Simulation summary

Calculations on Sr2BeSi (R3m) with DFT (r2SCAN) yield a magnetic moment of 0.07 μB/formula unit. With HSE03, we obtain for Ru3Ge (Fm-3m) (remark: another spin order may be lower) a total magnetic moment per formula unit of 3.85 μB. With DFT (LDA), we obtain for RuCo5Cu2 (P-6m2) (remark: another spin order may be lower) a M_tot of 7.53 μB per formula unit. Calculations on BaNi4O8 (R-3m) with r2SCAN+U yield a net magnetic moment of 0.00 μB/formula unit. With DFT-PBE, we obtain for Cu2MnPtS4 (I-42m) (remark: another spin order may be lower) a magnetic moment of 2.26 μB per formula unit. Calculations on Ag2PbS2 (P-3m1) with hybrid DFT (HSE06) yield a net moment of 0.00 μB/formula unit. Calculations on cohenite (triiron carbide) with PBE+D3 yield a magnetic moment per formula unit of 5.3 μB. Calculations on CaCo2B2N (I4/mmm) with r2SCAN+rVV10 (remark: other calculations of this phase find no net moment) yield a net magnetic moment of 0.93 μB/formula unit. Calculations on AgScTe2 (R-3m) with HSEsol yield a total magnetic moment of 0.00 μB/formula unit. With DFT (r2SCAN), we obtain for TlIn3As2P2 (Cmm2) a total spin moment per formula unit of 0.00 μB. Calculations on Gd3SnN (Pm-3m) with optPBE-vdW (remark: other calculations of this phase find no net moment) yield a net magnetic moment of 21.05 μB per formula unit. Calculations on Ca2LaMg2 (Cmcm) with DFT (r2SCAN) yield a total spin moment of 0.26 μB/formula unit. Calculations on cubic SrZrO3 (Pm-3m) with r2SCAN+rVV10 yield a M_tot of 0.00 μB per formula unit. Calculations on VTaO4 (I41md) with BLYP yield a magnetic moment of 2.00 μB per formula unit. Calculations on titanium(II) bromide (TiBr2) (Fm-3m) with r2SCAN+rVV10 (remark: another spin order may be lower) yield a total spin moment of 2.00 μB/formula unit. Calculations on MgAg2 (Cmcm) with DFT (r2SCAN) yield a total magnetic moment per formula unit of 0.00 μB. With DFT (r2SCAN), we obtain for Li2MgZn (F-43m) a total spin moment of 0.00 μB per formula unit. With DFT (LDA), we obtain for tetragonal rutile vanadium(IV) oxide a magnetic moment of 0.99 μB per formula unit. Calculations on TiNi2Cu (I4/mmm) with DFT (r2SCAN) yield a total magnetic moment of 0.00 μB/formula unit. Calculations on LaYAl2O6 (Pbcm) with DFT (r2SCAN) yield a net magnetic moment of 0.00 μB/formula unit. Calculations on Ti3V5C3 (P4/mmm) with DFT (r2SCAN) yield a total spin moment of 0.00 μB/formula unit. Calculations on KCdPdCl6 (C2) with r2SCAN+rVV10 yield a magnetic moment of 0.00 μB/formula unit. Calculations on Fe3CoPtNi7 (Pmmm) with DFT (r2SCAN) (remark: another spin order may be lower) yield a magnetic moment of 16.26 μB per formula unit. Calculations on Ni4SiP (P-6) with DFT (r2SCAN) yield a total spin moment of 0.00 μB/formula unit. With DFT-PBEsol, we obtain for Ca3RuFe2O9 (P4/mmm) (remark: another spin order may be lower) a magnetic moment of 7.30 μB/formula unit. Calculations on BaScV2O6 (P-1) with DFT (r2SCAN) (remark: another spin order may be lower) yield a magnetic moment per formula unit of 3.0 μB. With HSE06+D3, we obtain for CuHg(SeO3)2 (P21/c) (remark: in its own antiferromagnetic order) a net moment of 0.00 μB/formula unit. Calculations on dolomite-type barium titanium borate with hybrid DFT (HSE06) yield a net magnetic moment of 0.00 μB per formula unit. With DFT (r2SCAN), we obtain for CrBe2 (P63/mmc) a total spin moment per formula unit of 0.00 μB. With r2SCAN+U, we obtain for strontium chromite (SrCrO3) (C2221) a net magnetic moment of 0.00 μB/formula unit. Calculations on Y4N2Te2S (C2/m) with DFT (r2SCAN) yield a magnetic moment of 0.00 μB per formula unit. Calculations on ScMnSi2 (Pbam) with DFT (r2SCAN) yield a total spin moment of 0.00 μB/formula unit.